## Ag2ZnScF7 (Imm2)
DFT-r2SCAN results
nearest neighbours (Zn–F): 1.97 Å
nearest neighbours (Sc–F): 2.00 Å
nearest neighbours (Ag–F): 2.34 Å

## In2GaAl3As6 (P3m1), neutral Al vacancy (site 1 of 3), 36-atom cell
DFT-HSE06 results
remark: doubtful
net spin moment of the cell: 1 μB

## C13H16F3NO (P-1, No. 2)
r2SCAN+rVV10 results
shear modulus: 3.2 GPa
Young's modulus: 8.7 GPa
Poisson ratio: 0.35
density: 1.38 g/cm³
hydrostatic bulk modulus: 8.7 GPa
universal anisotropy index: 4.9

## Y2Sc3GaN6 (Pm, No. 6)
DFT-PBEsol results
remark: doubtful: the gap is so narrow that the bands may be inverted
hole mass (harmonic mean over directions): 0.366 m_e

## Ca2HfS4 (Pbam, No. 55)
DFT-r2SCAN results
bulk modulus: 64 GPa

## Ba2Mg12Sn7(11-20) slab (P-3, No. 147), terminated by half a plane of Ba2Sn over Mg
DFT-r2SCAN results
surface energy: 0.74 J/m2

## cubic perovskite rubidium germanium triiodide
r2SCAN+rVV10 results
energy above hull: 41 meV/atom
cohesive energy: 2.70 eV/atom
density: 4.47 g/cm³
formation energy with spin-orbit coupling: -0.836 eV/atom

## Sc3Au2 (P4/mbm, No. 127)
DFT-r2SCAN results
unscreened plasma energy of free electrons: 2.18 eV
least unscreened plasma energy over polarisations: 1.85 eV
lowest plasmon: 11.93 eV
plasmonic quality −ε1/ε2 at 633 nm: 0.59
sunlight absorbed by an opaque piece: 42 %
daylight through a 10 nm film: 39 %

## NiPt2O2(AsO4) (C2/c, No. 15)
r2SCAN+U results
elastic constant (C44): 76.7 GPa
elastic constant (C55): 88.7 GPa
elastic constant (C66): 64.8 GPa
elastic constant (C15): 76.0 GPa
elastic constant (C25): -27.7 GPa
elastic constant (C35): -17.3 GPa

## NiAs-type chromium monoantimonide (P6_3/mmc, No. 194)
DFT-r2SCAN results
quadrupole coupling size (Sb): 92.8 MHz
highest NQR line (Sb): 27.8 MHz

## Y2CoRu3 (R-3m)
DFT-r2SCAN results
magnetic moment: 0.14 μB/atom

## Cu2In2Te3S (C2, No. 5)
phonons at Γ and the response to a field (r2SCAN+rVV10) results
static permittivity, as AMSET was given it: 14.0
polar phonon's effective energy: 23 meV

## RbKNpF6 (P-31c, No. 163)
DFT-HSE06 results
calculated least direct gap: 4.19 eV

## Ga2AlSb3 (P63mc)
DFT-HSE06 results
calculated band gap: 0.94 eV

## CdGaSbSe (R3m), -3% biaxial strain in the (0001) plane, other dimensions held
DFT-PBEsol results
calculated smallest direct gap: 0.175 eV

## Pd4AgAu5 (P4/mmm, No. 123)
DFT-r2SCAN results
absorption of a small sphere in water (400 to 700 nm): 22 μm²/μm³
absorption of a small sphere in water (700 to 1350 nm): 4.4 μm²/μm³

## Bi7Ta3O18 (P1, No. 1)
r2SCAN shifted to the HSE06 gap + SOC results
refractive index at long wavelengths: 2.37
electronic permittivity: 5.62
refractive index at 589 nm: 2.48
birefringence at long wavelengths: 0.067
birefringence at 589 nm: 0.073
Abbe number: 17

## Sc2Ni3Al5 (Cmc2_1, No. 36)
DFT-r2SCAN results
interband ε2 (0.5 eV): 88
interband ε2 (0.75 eV): 52
interband ε2 (1 eV): 36
interband ε2 (1.25 eV): 24
interband ε2 (1.5 eV): 22
interband ε2 (2 eV): 20

## PdNi3 (R-3m), (10-10) surface, 5.2 Å film
DFT-HSE06 results
remark: doubtful: it includes the strain energy of another functional's geometry
surface energy: 1.61 J/m2

## Sc2BC2 (I4/mmm, No. 139)
anisotropic Eliashberg theory in r2SCAN results
superconducting temperature by anisotropic Eliashberg theory in r2SCAN: 0.0 K

## chromium monoboride (Pnma, No. 62)
r2SCAN + SOC results
magnetic anisotropy constant: 0.24 MJ/m³
magnetic anisotropy energy: 0.025 meV per magnetic atom

## Sr2GdO4 (Pbam, No. 55)
DFT-r2SCAN results
mean on site force constant (Sr): 118 N/m
mean on site force constant (Gd): 207 N/m
mean on site force constant (O): 102 N/m

## Mo6Fe7 (R-3m, No. 166)
DFT-r2SCAN results
shear modulus: 91 GPa

## Y2AgCu3 (P4mm, No. 99)
DFT-r2SCAN results
formation energy: -0.18 eV/atom